First-principles data

Calculations on Al2GeS (I-42d) with HSE06 yield a calculated E_gap of 1.77 eV. With r²SCAN, we obtain for BaCoOS (Cmcm) an unsigned quadrupole coupling constant (QCC) of Co of 28.2 MHz, a position of the highest-frequency peak in the cobalt NQR spectrum of 6.03 MHz, a Vzz(O) of 6.19 ×10²¹ V/m², an asymmetry parameter of the electric field gradient at O of 0.13, an unsigned quadrupole coupling constant (QCC) of O of 3.83 MHz and a position of the highest-frequency peak in the oxygen NQR spectrum of 1.15 MHz. Calculations on C24H20BRb (I-42m) with r2SCAN and r2SCAN+rVV10 yield a largest linear electro-optic coefficient of 0.46 pm/V, a max. electro-optic FOM (n³r) of 2.05 pm/V and a highest n³r normalized by the relative permittivity in the field direction of 0.69 pm/V. With HSE06, we obtain for YPSe4 (P-1) a calculated E_gap of 1.99 eV.